DFT results

La₁₂MgNi₅ [Immm] by r2SCAN meta-GGA => mean Bader basin volume (La) 30.7 Å³, mean Bader basin volume (Mg) 37.4 Å³, mean Bader basin volume (Ni) 24.2 Å³
FrZnCrF6 [Imma] by r²SCAN+U => mean Bader basin volume (Fr) 40.3 Å³, mean Bader basin volume (Zn) 8.4 Å³, mean Bader basin volume (Cr) 7.4 Å³, mean Bader basin volume (F) 14.0 Å³
Ag₂Zn [P6̄2m] by r2SCAN meta-GGA => mean Bader basin volume (Ag) 17.5 Å³, mean Bader basin volume (Zn) 13.4 Å³
KFePuS₃ [P2₁/m] by r²SCAN+rVV10 => mean Bader basin volume (K) 20.9 Å³, mean Bader basin volume (Fe) 12.5 Å³, mean Bader basin volume (Pu) 20.0 Å³, mean Bader basin volume (S) 31.4 Å³